Formula & Space group & Method & Result \\
\hline
Mo$_6$SnSi & P4/mmm & PET-MAD-S 1.6 (machine-learned potential) & unit cell volume 125.1 Å³; number of formula units Z 1; volume per atom 15.63 Å³ \\
scheelite-type yttrium orthovanadate & I4$_1$/a & SevenNet-0 (machine-learned potential) & unit cell volume 293.9 Å³; number of atoms in the cell 24; volume per atom 12.25 Å³ \\
CZTS & Fmm2 & PBEsol & unit cell volume (Z = 4) 621.9 Å³ \\
Ta$_2$Ru$_7$Co & P3m1 & PET-OMat-S (machine-learned potential) & unit cell volume 143.7 Å³; number of atoms in the cell 10; volume per atom 14.37 Å³ \\
CsMnIO$_6$ & P312 & r²SCAN & unit cell volume 150.8 Å³; number of formula units Z 1; volume per atom 16.75 Å³ \\
ZnRh$_2$In & Fm-3m & r²SCAN & unit cell volume 238.4 Å³; number of atoms in the cell 16 \\
PbSi$_3$C$_3$Sn & P3m1 & rVV10 & unit cell volume (8 atoms) 125.1 Å³ \\
calcium oxide & - & PBE & unit cell volume 112.8 Å³; number of formula units Z 4; volume per atom 14.10 Å³ \\
trinickel silicide & P6$_3$/mmc & r²SCAN & unit cell volume (Z = 2) 83.36 Å³; volume per atom 10.42 Å³ \\
Ba$_2$MgBr$_6$ & P-3m1 & WC & unit cell volume (9 atoms) 297.3 Å³; volume per atom 33.03 Å³ \\
LaMoN3 & Cmc21 & r²SCAN+D4 & unit cell volume 269.4 Å³; number of formula units Z 4 \\
Ta$_2$VRu & P4/mmm & r²SCAN & unit cell volume (Z = 1) 62.51 Å³ \\
ZrB$_2$C$_2$ & Pbam & PBE & unit cell volume 188.2 Å³; number of atoms in the cell 20 \\
L10 AuCu & - & PBEsol & unit cell volume (Z = 1) 28.41 Å³ \\
TaNi3 & P21/m & PBEsol & unit cell volume 190.2 Å³; number of atoms in the cell 16; volume per atom 11.89 Å³ \\
V$_2$CAs & P6$_3$/mmc & r²SCAN & unit cell volume (Z = 2) 94.16 Å³ \\